First-principles data

gallium antimonide-I / GGA-PBE / unit-cell volume: 240.4 Å³ / number of atoms in the cell: 8
cubic perovskite sodium tantalate / r²SCAN / cell volume (5 atoms): 61.35 Å³
Cu₂SiTe₃ (Cc) / r²SCAN / unit-cell volume: 623.8 Å³ / number of formula units Z: 4
Sc₄Ag₃Ga (R-3m) / r²SCAN / volume of the unit cell (hexagonal axes, 24 atoms): 472.1 Å³ / volume per atom: 19.67 Å³
SiGe₂ (P-3m1) / LAK / unit cell volume (Z = 2): 136.9 Å³
AgTaWMo (Pmmm) / r²SCAN / volume of the conventional unit cell (4 atoms): 65.99 Å³
CsLuCuTe3 (P21/m) / r²SCAN+rVV10 / cell volume (Z = 2): 413.4 Å³
Mn₃Ni (I4/mmm) / PET-OMat-S (machine-learned potential) / unit cell volume (Z = 4): 181.4 Å³ / volume per atom: 11.34 Å³
Ag₅CdAl₂ (Pmm2) / GGA-PBEsol / volume of the unit cell: 133.2 Å³ / number of formula units Z: 1
NaGdHgF6 (P3) / r²SCAN / unit-cell volume (Z = 1): 113.9 Å³
La3Al3N2O6 (Cm) / GGA-PBEsol / conventional cell volume: 417.3 Å³ / number of atoms in the cell: 28
MnFePt₂Ni₄ (Pmm2) / r²SCAN / volume of the conventional unit cell: 99.45 Å³ / number of atoms in the cell: 8 / volume per atom: 12.43 Å³